First-principles data

r2SCAN+U+rVV10 shifted to the HSE06 gap gives RbVBr3 [P-3c1] a RI at 589 nm (polarization ⊥ c) of 1.85 and an index of refraction along c at a wavelength of 589 nm of 1.89.
r2SCAN shifted to the HSE06 gap predicts that AcNpTiO6 [P312] has a RI at 589 nm (polarization ⊥ c) of 2.21 and an index of refraction along c at a wavelength of 589 nm of 1.96.
r2SCAN+U shifted to the HSE06 gap predicts that Na3MnF7 [Cm] has a n(589 nm) at 15° from the a axis of 1.49, a 589 nm refractive index for polarization 12° off the c-axis of 1.52 and a b-axis refractive index at 589 nm of 1.53.
r2SCAN+rVV10 shifted to the HSE06 gap gives Zr2TeS3 [C2/m] a b-axis refractive index at 589 nm of 2.87, a refractive index at 589 nm for light polarized almost perpendicular to the bc plane of 3.50 and a 589 nm refractive index for polarization 8° off the c-axis of 5.13.
r2SCAN+rVV10 shifted to the HSE06 gap gives RbKFe2Se4 [C2] a b-axis refractive index at 589 nm of 2.63, a n(589 nm) at 41° from the a axis of 2.75 and a 589 nm refractive index for polarization 17° off the c-axis of 3.06.
r2SCAN shifted to the HSE06 gap predicts that GaVO4 [C2/m] has a 589 nm refractive index for polarization 29° off the c-axis of 2.21, a b-axis refractive index at 589 nm of 2.37 and a n(589 nm) at 47° from the a axis of 2.38.
r2SCAN+rVV10 shifted to the HSE06 gap gives BaSrZnTe3 [Pnma] a RI at 589 nm (along a) of 2.87, a b-axis refractive index at 589 nm of 2.88 and an index of refraction along c at a wavelength of 589 nm of 2.85.
r2SCAN+U shifted to the HSE06 gap predicts that La2ZnMnO6 [P21/c] has a refractive index (589 nm, nearly ⊥ ab plane) of 2.38, a b-axis refractive index at 589 nm of 2.39 and a n(589 nm) at 6° from the a axis of 2.42.
r2SCAN shifted to the HSE06 gap predicts that CdC7H2O6·3H2O [P1] has a 589 nm refractive index for polarization 49° off the c-axis of 1.49, a refractive index at 589 nm for light polarized at 31° to b of 1.77 and a 589 nm refractive index for polarization 43° off the c-axis of 1.94.
r2SCAN+rVV10 shifted to the HSE06 gap predicts that C18H32CuN2O16 [P-1] has a n(589 nm) at 5° from the a axis of 1.47, a refractive index at 589 nm for light polarized at 26° to b of 1.67 and a 589 nm refractive index for polarization 51° off the c-axis of 1.73.
r2SCAN shifted to the HSE06 gap gives MgSeO4 [Cmce] a RI at 589 nm (along a) of 1.71, a b-axis refractive index at 589 nm of 1.74 and an index of refraction along c at a wavelength of 589 nm of 1.82.
r2SCAN+U shifted to the HSE06 gap predicts that Bi3CoO7 [Ama2] has a RI at 589 nm (along a) of 2.17, a b-axis refractive index at 589 nm of 2.86 and an index of refraction along c at a wavelength of 589 nm of 2.36.
r2SCAN+rVV10 shifted to the HSE06 gap gives C19H11Br2NO [P-1] a n(589 nm) at 30° from the a axis of 1.66, a refractive index at 589 nm for light polarized at 32° to b of 2.07 and a 589 nm refractive index for polarization 59° off the c-axis of 2.18.
r2SCAN shifted to the HSE06 gap predicts that Ba2AuInO4 [P4/mmm] has a RI at 589 nm (polarization ⊥ c) of 2.10 and an index of refraction along c at a wavelength of 589 nm of 2.22.
r2SCAN shifted to the HSE06 gap gives KYO2 [P63/mmc] a RI at 589 nm (polarization ⊥ c) of 1.86 and an index of refraction along c at a wavelength of 589 nm of 1.78.
r2SCAN shifted to the HSE06 gap gives K3IrO5 [P3_121] a RI at 589 nm (polarization ⊥ c) of 2.24 and an index of refraction along c at a wavelength of 589 nm of 2.16.